First-principles data

Ba2IrPtO6 (Fm-3m) / MS0 / unit-cell volume (Z = 4) 538.1 Å³ / volume per atom 13.45 Å³
ZrNbSiGe (Pmm2) / PET-OMAD-S (machine-learned potential) / volume of the unit cell 137.4 Å³ / number of formula units Z 2
defect chalcopyrite cadmium gallium selenide (I-4) / DFT (LDA) / unit cell volume 341.1 Å³ / number of atoms in the cell 14
Nb2O2(Se2O5)(SeO3)2 (Pc) / r2SCAN+rVV10 / volume of the conventional unit cell 535.0 Å³ / number of atoms in the cell 38 / volume per atom 14.08 Å³
Zr3Ti7Si6 (P-62m) / DFT (r2SCAN) / cell volume 263.7 Å³ / number of formula units Z 1
L12 LuPt3 / DFT (PBEsol) / unit cell volume 65.28 Å³ / number of formula units Z 1
Na4SiCS6 (C2) / PET-OMat-S+D3(BJ) (machine-learned potential) / unit cell volume 503.3 Å³ / number of formula units Z 2
LuScN2 (R-3m) / DFT (r2SCAN) / volume of the conventional unit cell (hexagonal axes, 12 atoms) 148.0 Å³
Ge2TcO6 (Pbcn) / hybrid DFT (HSE06) / unit cell volume 347.8 Å³ / number of formula units Z 4 / volume per atom 9.660 Å³
NaHfI5 (P-1) / DFT (r2SCAN) / conventional cell volume (Z = 2) 589.5 Å³ / volume per atom 42.11 Å³
K2NaUBr8 (P2/m) / r2SCAN+U / conventional cell volume (12 atoms) 475.3 Å³
MgLaLuO4 (I4mm) / DFT (PBE) / conventional cell volume 180.2 Å³ / number of atoms in the cell 14
TaOsP (Pnma) / DFT (r2SCAN) / cell volume V 170.7 Å³ / number of atoms in the cell 12 / volume per atom 14.23 Å³
SrGeS3 (Pm-3m) / WC / unit cell volume (Z = 1) 107.7 Å³ / volume per atom 21.53 Å³
TiNbN2 (P4/mmm) / DFT (r2SCAN) / unit cell volume 40.64 Å³ / number of formula units Z 1
Ge3S5Te (P31m) / r2SCAN+rVV10 / cell volume V (9 atoms) 193.3 Å³
LaRhGa (Pnma) / DFT (r2SCAN) / unit-cell volume 250.0 Å³ / number of atoms in the cell 12
Ta2Mo5 (I4/mmm) / DFT (r2SCAN) / cell volume V 227.5 Å³ / number of formula units Z 2 / volume per atom 16.25 Å³
SrHOI (P6_3mc) / DFT (PBEsol) / cell volume 175.0 Å³ / number of formula units Z 2
Pb3W2O9 (R-3m) / r2SCANh / unit-cell volume (hexagonal axes, Z = 3) 549.4 Å³
SrSeO4 (I41/amd) / mBEEF / unit cell volume (24 atoms) 382.4 Å³
Fe4Co (I4/mmm) / MEAM (force field) / conventional cell volume 116.8 Å³ / number of formula units Z 2 / volume per atom 11.68 Å³
Y2Fe4SiGe3 (Amm2) / DFT (r2SCAN) (remark: doubtful: it relaxed to a cell whose proportions differ from the given one's by over 8%) / conventional cell volume 328.1 Å³ / number of formula units Z 2
Nb2W2S3Se4Te (Cm) / r2SCAN+D3(BJ) / unit cell volume (24 atoms) 503.0 Å³